- CaLaNi<sub>2</sub>P<sub>2</sub> [#164]: DFT-r2SCAN unscreened free-carrier plasma energy ħω_p 3.61 eV, unscreened plasma energy (minimum over polarisation directions) 0.73 eV, energy of the lowest-lying plasmon 14.85 eV, solar absorptivity of the opaque material 52 %, visible light transmittance of a 10 nm film 37 %, hyperbolic bandwidth 0.13 eV